crystal	space group	system	method	density of electronic states g(E) within roughly 0.2 eV on either side of the Fermi level [states/eV per atom]	Fermi velocity averaged over the Fermi surface [10⁵ m/s]
rocksalt VC	Fm-3m	sheared by +2.25% between the [110] and [001] axes	LDA	0.547	4.764